DFT results

r2SCAN+rVV10 gives Hg3S2 in No. 12 a volume of the unit cell of 250.9 Å³ and a number of atoms in the cell of 10.

r²SCAN predicts that K2SnSi in No. 15 has a cell volume of 1139 Å³ and a number of atoms in the cell of 32.

vdW-DF2 gives ZrHfGa6 in No. 123 a unit-cell volume of 155.9 Å³ and a number of formula units Z of 1.

MACE-MPA-0 (machine-learned potential) gives Mg3Li2Au in P-3m1 a unit cell volume (6 atoms) of 109.1 Å³ and a volume per atom of 18.18 Å³.

PBEsol gives Sc3GaAlN5 in I4mm a unit cell volume (20 atoms) of 208.3 Å³.

optB88-vdW predicts that AlSb in No. 129 has a cell volume (4 atoms) of 94.70 Å³ and a volume per atom of 23.68 Å³.

r²SCAN gives PtZrP2 in No. 129 a volume of the unit cell of 129.2 Å³, a number of formula units Z of 2 and a volume per atom of 16.16 Å³.

HSE06 gives Cu2SnTe3 in No. 44 a cell volume V (Z = 2) of 348.0 Å³.

PBE+D3(BJ) predicts that PbZnSeTe in No. 160 has a unit cell volume (hexagonal axes, 12 atoms) of 377.3 Å³.

r²SCAN predicts that Ge3Pb5 in No. 215 has a volume of the conventional unit cell of 274.4 Å³, a number of formula units Z of 1 and a volume per atom of 34.30 Å³.

OFR2 predicts that Ge has a unit-cell volume of 180.0 Å³ and a number of atoms in the cell of 8.

r2SCAN+U predicts that PbLa7Cu16O32 in No. 1 has a cell volume of 666.4 Å³ and a number of atoms in the cell of 56.